compound & space group & case & measured & method & result \\
\hline
Zn$_2$PdY(0 2 1) surface & Cmcm, #63 & top layer Y, then Zn & - & r²SCAN & tensile surface stress averaged over directions 0.6 N/m \\
Sn$_3$MgCu$_2$S$_8$ & R$\bar{3}$m, #166 & - & Sn3MgCu2S8 (cubic, Fd-3m): density 4.49 g/cm³ (powder, calculated from lattice parameters, X-ray) & r²SCAN & energy above hull 0.0 meV/atom; cohesive energy 3.72 eV/atom; density 4.46 g/cm³; formation energy with spin-orbit coupling -0.654 eV/atom \\